Simulation summary

VN(100)/CoAl(110) interface / r²SCAN+rVV10 / interfacial work of separation: 2.15 J/m2 / closest atomic contact across the interface: 1.93 angstrom / Φ(VN) − Φ(CoAl): -1.26 eV
Sn(100)/V8N(110) interface, coincidence cell 2 / r²SCAN+rVV10 / interfacial work of separation: 3.24 J/m2 / closest atomic contact across the interface: 2.78 angstrom / Φ(Sn) − Φ(V8N): 0.0772 eV
CuAlSe2(110)/ZnSiAs2(110) interface / r²SCAN+rVV10 / interfacial work of separation: 1.45 J/m2 / minimum atom–atom separation across the interface: 2.34 angstrom / potential step due to the interface dipole: -0.04 eV
KHgF3(110)/Si(110) interface / r²SCAN+rVV10 / interfacial work of separation: 2.81 J/m2 / closest atomic contact across the interface: 1.63 angstrom / interfacial dipole shift: 0.00918 eV
ZnGa2Se4(100)/BaO(100) interface / r²SCAN+rVV10 / interfacial work of separation: 0.291 J/m2 / closest atomic contact across the interface: 3.26 angstrom / interfacial dipole shift: 0.984 eV
BaCu2O2(001)/Si(100) interface, coincidence cell 2 / r²SCAN+rVV10 / interfacial work of separation: 2.13 J/m2 / closest atomic contact across the interface: 1.65 angstrom / interfacial dipole shift: -2.68 eV
MoO3(100)/V2O5(001) interface / r²SCAN+rVV10 / interfacial work of separation: 0.178 J/m2 / closest atomic contact across the interface: 2.59 angstrom / interfacial dipole shift: 0.0642 eV
TaB2(0001)/AlGaAs2(112) [zincblende (110)] interface / r²SCAN+rVV10 (remark: this method failed a lab check: work of separation) / interfacial work of separation: 2.88 J/m2